DFT results

[DFT (r2SCAN)] amorphous SiO2/HfO2 interface modified by an oxide layer of 50 at.% La and 50 at.% Sc on a cation basis (remark: a learned potential made the glass): Vt shift = -0.437 V, additional thickness = 2.52 Å, relative energy per cation (crystalline oxide = 0) = -0.133 eV
[DFT (r2SCAN)] amorphous SiO2/HfO2 interface modified by an oxide layer of 50 at.% Nb and 50 at.% Pm on a cation basis (remark: a learned potential made the glass): Vt shift = -0.314 V, additional thickness = 2.99 Å, relative energy per cation (crystalline oxide = 0) = -0.284 eV